MgCdGe2P3As (space group P1) by vdW-DF3-opt1 (remark: doubtful: it includes the strain energy of another functional's geometry) => energy of mixing ΔE_mix (reference states: Cd2Ge2P3As and Mg2Ge2P3As, both in space group C2) -2.087 meV atom⁻¹